Calculated properties

orthorhombic Sn3TiSb5 in Pmmm, No. 47
functional: r2SCAN+rVV10
unit cell volume: 487.1 Å³
number of atoms in the cell: 18

tetragonal Nb3Pb2O9 in P4/mmm, No. 123
functional: r²SCAN
cell volume V (Z = 1): 192.6 Å³

thenardite-type Ag2SO4
functional: PET-MAD (a learned potential that was trained on r2SCAN), at its own relaxed structure and not DFT's
volume of the conventional unit cell: 770.0 Å³
number of atoms in the cell: 56
volume per atom: 13.75 Å³

orthorhombic AlAu2MgCa in F222, No. 22
functional: AM05
unit-cell volume: 417.4 Å³
number of formula units Z: 4

alpha-WC
functional: GGA-PBEsol
volume of the conventional unit cell (Z = 1): 20.57 Å³

fcc Co
functional: GGA-PBEsol
conventional cell volume (4 atoms): 41.42 Å³

cubic ZnAuYLa in F-43m, No. 216
functional: r²SCAN
volume of the unit cell: 398.9 Å³
number of atoms in the cell: 16

Sr3Co2O6 in C2/m
functional: r2SCAN+U
unit cell volume: 299.6 Å³
number of formula units Z: 2
volume per atom: 13.62 Å³

rhombohedral As in R-3m, No. 166
functional: GGA-PBEsol
cell volume (hexagonal axes, 3 atoms): 58.63 Å³

orthorhombic IrCoRu2Mo2Si6 in Fmm2, No. 42
functional: PET-OMat-S (machine-learned potential)
unit-cell volume: 736.2 Å³
number of atoms in the cell: 48
volume per atom: 15.34 Å³

cubic Cs3OBr in Pm-3m, No. 221
functional: GGA-PBE
volume of the unit cell (5 atoms): 204.2 Å³
volume per atom: 40.84 Å³

monoclinic Ag3Au2 in C2/m, No. 12
functional: HSE12s
cell volume V: 177.1 Å³
number of atoms in the cell: 10
volume per atom: 17.71 Å³